r2SCAN+rVV10 predicts that Ca$_{8}$Sb$_{5}$Te (space group I$\bar{4}$, tetragonal) has a formation energy relative to the convex hull of 12 meV/atom, a cohesive energy E$_{c}$ of 3.76 eV per atom, a Fermi-level density of states of 0.45 per eV per atom, a γ$_{bare}$ of 14.8 mJ/(mol K²), a D$_{calc}$ of 4.19 g/cc and a SOC-corrected formation energy of -1.315 eV per atom.